Simulation summary

1. Ru₄GdKP₄ (space group P4/mmm): r²SCAN unit cell volume 181.2 Å³, number of atoms in the cell 10, volume per atom 18.12 Å³
2. WTiAs₂ (space group P6̄m2): GGA-PBEsol unit-cell volume (4 atoms) 64.12 Å³
3. Nb₄Ti (space group I4/m): HSE unit cell volume 176.7 Å³, number of formula units Z 2, volume per atom 17.67 Å³
4. Al5NP3As (space group Imm2): r²SCAN conventional cell volume 367.8 Å³, number of atoms in the cell 20
5. PbSi2Ge2C5 (space group R3m): PET-OMat-S (machine-learned potential) unit-cell volume (hexagonal axes) 380.4 Å³, number of formula units Z 3, volume per atom 12.68 Å³
6. B1 LaP: PW91 cell volume 221.6 Å³, number of atoms in the cell 8
7. KRbI2BrCl (space group P1): PET-MAD-S 1.6 (machine-learned potential) conventional cell volume 497.4 Å³, number of atoms in the cell 12, volume per atom 41.45 Å³
8. NaSbSe₂ (space group R3̄m): r²SCAN unit cell volume (hexagonal axes) 309.2 Å³, number of formula units Z 3
9. SnCdBeSiP₄ (space group I4̄): HSE unit cell volume (Z = 2) 329.9 Å³
10. MoHfGe₄ (space group C2/m): r²SCAN conventional cell volume 196.8 Å³, number of atoms in the cell 12, volume per atom 16.40 Å³
11. HgCu₂SiTe₂Se₂ (space group C2): r²SCAN+rVV10 unit cell volume (16 atoms) 396.5 Å³
12. SrB2SiO6 (space group R-3): r²SCAN volume of the unit cell (hexagonal axes) 305.4 Å³, number of formula units Z 3